Ti4InSbN2 in P-6m2 by r²SCAN -> interband ε2 (3 eV) 11, interband ε2 (5 eV) 11
BiSnGaTe in R3m, #160 by r²SCAN+rVV10 -> interband ε2 (0.5 eV) 1.6, interband ε2 (0.75 eV) 2.0, interband ε2 (1 eV) 1.9, interband ε2 (1.25 eV) 1.7, interband ε2 (1.5 eV) 2.7, interband ε2 (2 eV) 11
Zn₅PtMg₆ in P2/m, #10 by r²SCAN -> interband ε2 (3 eV) 6.8, interband ε2 (5 eV) 2.7
Ba3Mg7Ga4 in C2/m by r²SCAN -> interband ε2 (0.5 eV) 71, interband ε2 (0.75 eV) 45, interband ε2 (1 eV) 35, interband ε2 (1.25 eV) 29, interband ε2 (1.5 eV) 26, interband ε2 (2 eV) 16
GaPt₃La₂ in Fmmm, #69 by r²SCAN -> interband ε2 (3 eV) 14, interband ε2 (5 eV) 7.4
BiReO4 in Cmcm by r²SCAN -> interband ε2 (0.5 eV) 1.4, interband ε2 (0.75 eV) 3.1, interband ε2 (1 eV) 7.2, interband ε2 (1.25 eV) 11, interband ε2 (1.5 eV) 13, interband ε2 (2 eV) 5.3
Sn₂AlSc₂ in Immm, #71 by r²SCAN -> interband ε2 (3 eV) 15, interband ε2 (5 eV) 11
MgHfZn6 in Amm2 by r²SCAN -> interband ε2 (3 eV) 16, interband ε2 (5 eV) 7.4
ordered PdIn₀.₅Al₀.₅ in P4/mmm, #123 by r²SCAN -> interband ε2 (0.5 eV) 19, interband ε2 (0.75 eV) 5.3, interband ε2 (1 eV) 2.7, interband ε2 (1.25 eV) 1.9, interband ε2 (1.5 eV) 3.9, interband ε2 (2 eV) 7.5
LaMg2Ge in P4/mmm by r²SCAN -> interband ε2 (0.5 eV) 24, interband ε2 (0.75 eV) 25, interband ε2 (1 eV) 22, interband ε2 (1.25 eV) 19, interband ε2 (1.5 eV) 20, interband ε2 (2 eV) 22
ZrHfSi in Ima2, #46 by r²SCAN -> interband ε2 (0.5 eV) 45, interband ε2 (0.75 eV) 33, interband ε2 (1 eV) 28, interband ε2 (1.25 eV) 25, interband ε2 (1.5 eV) 23, interband ε2 (2 eV) 19
Ti₂Hf₃Sb₃ in P6₃/mcm, #193 by r²SCAN -> interband ε2 (3 eV) 14, interband ε2 (5 eV) 11
ScAuZn2 in Fm-3m by r²SCAN -> interband ε2 (0.5 eV) 19, interband ε2 (0.75 eV) 14, interband ε2 (1 eV) 13, interband ε2 (1.25 eV) 12, interband ε2 (1.5 eV) 18, interband ε2 (2 eV) 20
Pt₃Ca₂ in Cmce, #64 by r²SCAN -> interband ε2 (3 eV) 11, interband ε2 (5 eV) 5.4
Au₂LaGe₃ in I4/mmm, #139 by r²SCAN -> interband ε2 (0.5 eV) 68, interband ε2 (0.75 eV) 42, interband ε2 (1 eV) 34, interband ε2 (1.25 eV) 24, interband ε2 (1.5 eV) 22, interband ε2 (2 eV) 22
Sc4Pt2Zn5 in P2/m by r²SCAN -> interband ε2 (0.5 eV) 127, interband ε2 (0.75 eV) 64, interband ε2 (1 eV) 37, interband ε2 (1.25 eV) 28, interband ε2 (1.5 eV) 21, interband ε2 (2 eV) 12
VAs (vanadium arsenide) in P-6m2, #187 by r²SCAN -> interband ε2 (3 eV) 7.4, interband ε2 (5 eV) 15
Ru₂MnV in P4/mmm, #123 by r²SCAN -> interband ε2 (0.5 eV) 43, interband ε2 (0.75 eV) 44, interband ε2 (1 eV) 41, interband ε2 (1.25 eV) 48, interband ε2 (1.5 eV) 53, interband ε2 (2 eV) 47
Zn₅AuPd₂ in I4/mmm, #139 by r²SCAN -> interband ε2 (3 eV) 8.9, interband ε2 (5 eV) 5.1
YbIr3B2 in P6/mmm by r²SCAN -> interband ε2 (0.5 eV) 50, interband ε2 (0.75 eV) 25, interband ε2 (1 eV) 17, interband ε2 (1.25 eV) 18, interband ε2 (1.5 eV) 14, interband ε2 (2 eV) 15
ZrY₂P₃ in I4/mmm, #139 by r²SCAN -> interband ε2 (0.5 eV) 5.1, interband ε2 (0.75 eV) 2.8, interband ε2 (1 eV) 3.9, interband ε2 (1.25 eV) 6.2, interband ε2 (1.5 eV) 7.2, interband ε2 (2 eV) 7.8
Al₃Nb₁₂Ta in Pmmm, #47 by r²SCAN -> interband ε2 (0.5 eV) 131, interband ε2 (0.75 eV) 78, interband ε2 (1 eV) 57, interband ε2 (1.25 eV) 48, interband ε2 (1.5 eV) 37, interband ε2 (2 eV) 27
Cu₃IrCa₂ in R-3m, #166 by r²SCAN -> interband ε2 (0.5 eV) 51, interband ε2 (0.75 eV) 51, interband ε2 (1 eV) 33, interband ε2 (1.25 eV) 24, interband ε2 (1.5 eV) 24, interband ε2 (2 eV) 25
IrRuTi₂ in P4/mmm, #123 by r²SCAN -> interband ε2 (3 eV) 29, interband ε2 (5 eV) 15
PdCu5Al2 in Pbam by r²SCAN -> interband ε2 (3 eV) 11, interband ε2 (5 eV) 5.8
In₃AuSr in I4mm, #107 by r²SCAN -> interband ε2 (3 eV) 13, interband ε2 (5 eV) 3.6
Sr2Zn4Ga3Ge in P-4m2 by r²SCAN -> interband ε2 (0.5 eV) 64, interband ε2 (0.75 eV) 36, interband ε2 (1 eV) 22, interband ε2 (1.25 eV) 17, interband ε2 (1.5 eV) 19, interband ε2 (2 eV) 13
PaHTeBr in R3m, #160 by r²SCAN+rVV10 -> interband ε2 (3 eV) 5.9, interband ε2 (5 eV) 6.6
Y5PdAu4 in P4/mmm by r²SCAN -> interband ε2 (3 eV) 5.6, interband ε2 (5 eV) 8.0
AuInGa3 in P21/m by r²SCAN -> interband ε2 (3 eV) 9.3, interband ε2 (5 eV) 2.7
PtPdNiMn in Pmmm, #47 by r²SCAN -> interband ε2 (3 eV) 15, interband ε2 (5 eV) 5.3
Zn₃Ti₄ in P6/mmm, #191 by r²SCAN -> interband ε2 (0.5 eV) 67, interband ε2 (0.75 eV) 50, interband ε2 (1 eV) 30, interband ε2 (1.25 eV) 18, interband ε2 (1.5 eV) 20, interband ε2 (2 eV) 21